Calculated properties

* BaCoCuF6(100) surface (C2, monoclinic), 8.4 Å thick: HISS surface electron affinity 5.39 eV
* CoO5Sn2(110) surface (Cmcm, orthorhombic), terminated by 2 O, with O beneath, from the bulk band edges: r2SCAN+U surface electron affinity 4.65 eV
* BaO4S(101) surface (Pnma, orthorhombic), Ba-terminated, with 2 O beneath, from the bulk band edges: r²SCAN surface electron affinity -1.19 eV
* CuLaMnSe3(100) surface (P21/m, monoclinic), Se-terminated, with Mn, Se and La beneath, from the bulk band edges: HSE06 surface electron affinity 4.49 eV
* Ba(OH)2·H2O (Pmc21), (120) surface, ending in H over H and Ba, from the bulk band edges: HSE06 surface electron affinity -0.20 eV
* LaO6PbSb(11-20) surface (P312, trigonal), 5.5 Å thick: HISS surface electron affinity 4.54 eV
* orthorhombic-I ZrO2 (Pbca), (121) surface, ending in O over 4 O, from the bulk band edges: HSE06 surface electron affinity 2.75 eV; vs lab value: ZrO2 (phase not stated): surface electron affinity 2.07 eV
* C14H20CuN4O12Zn(100) surface (P-1, triclinic), O-terminated, with H and HO beneath, from the bulk band edges: r2SCAN+rVV10 surface electron affinity 3.99 eV
* ordered PbZr0.5Ti0.5O3(110) surface (P4mm, tetragonal), ZrTiO4-terminated, with Pb2O2 beneath, from the bulk band edges: HSE06 surface electron affinity 2.18 eV
* CaO4Se(110) surface (Cmce, orthorhombic), O-terminated, with O and CaSe beneath, from the bulk band edges: r²SCAN surface electron affinity 3.75 eV
* K2O3Sn2(110) surface (I213, cubic), terminated by half a layer of O, with O and K2Sn2 beneath, from the bulk band edges: HSE06 surface electron affinity 2.02 eV
* InPbClI2 (Cmcm), sheet, 3 layers: HSE06 surface electron affinity 2.99 eV
* Li2MnO4Si(110) surface (Pmn21, orthorhombic), Mn-terminated, with O beneath, from the bulk band edges: r2SCAN+U surface electron affinity 0.88 eV
* Y2CBr2 (R-3m), sheet, 1 layer: r2SCAN+D3(BJ) surface electron affinity 4.67 eV
* CaO6PdTe(10-10) surface (P-31c, trigonal), terminated by Pd (out of PdTe), with half a layer of O, half a layer of O, Te (out of PdTe) and Ca2O4 beneath, from the bulk band edges: r²SCAN surface electron affinity 4.42 eV
* α-O3SiSr(10-1) surface (C2/c, monoclinic), O-terminated, with Sr beneath, from the bulk band edges: r²SCAN surface electron affinity 1.88 eV